| Formula | Space group | Method | Energy above hull [meV/atom] | Cohesive energy [eV/atom] | States at Fermi level [per eV per atom] | Unenhanced Sommerfeld coefficient [mJ/(mol K²)] | Density [g/cm³] | Formation energy with spin-orbit coupling [eV/atom] |
|---|---|---|---|---|---|---|---|---|
| HfCoZn11 | C2/m | DFT (r2SCAN) | 21 | 2.20 | 0.33 | 10.0 | 8.64 | -0.105 |